First-principles data

Fe3CoPt3Ni5 (#25)
functional: PBE
unit cell volume: 149.6 Å³
number of atoms in the cell: 12

InGa2AlO6 (#33)
functional: PBEsol
unit cell volume: 431.6 Å³
number of formula units Z: 4

CuAu2BiSe4 (#121)
functional: HSE06
unit cell volume (16 atoms): 419.1 Å³

HfSn2Se6 (C2/m)
functional: r2SCAN+D3(BJ)
unit cell volume: 471.9 Å³
number of formula units Z: 2

As2O5 (#194)
functional: PET-MAD-S 1.6+D3(BJ) (machine-learned potential)
unit cell volume: 234.9 Å³
number of atoms in the cell: 14
volume per atom: 16.78 Å³

KLaFe(CN)6 (#163)
functional: r2SCAN
unit cell volume: 547.8 Å³
number of atoms in the cell: 30

TaZn3 (#139)
functional: r2SCAN
unit cell volume: 238.0 Å³
number of atoms in the cell: 16

Pr3Ag4Sn4 (#71)
functional: r2SCAN
unit cell volume (22 atoms): 542.5 Å³

La2BiH3 (#164)
functional: r2SCANh
unit cell volume (Z = 1): 113.9 Å³
volume per atom: 18.98 Å³

HgCd3STe3 (P3m1)
functional: LDA
unit cell volume: 247.5 Å³
number of atoms in the cell: 8
volume per atom: 30.94 Å³

KScTi2O6 (#121)
functional: PBEsol
unit cell volume: 217.2 Å³
number of atoms in the cell: 20
volume per atom: 10.86 Å³

Bi2GeTe4 (#166)
functional: vdW-DF-cx
unit cell volume (hexagonal axes): 664.6 Å³
number of formula units Z: 3
volume per atom: 31.65 Å³